First-principles data

When rock-salt ZrS in Fm-3m, #225 is calculated with MACE-MPA-0 (machine-learned potential), the unit-cell volume (Z = 4) is 143.6 Å³. We ran PBE on ordered Hf0.5Zr0.5O2 in Pc, #7 and found that its unit-cell volume (12 atoms) is 137.2 Å³.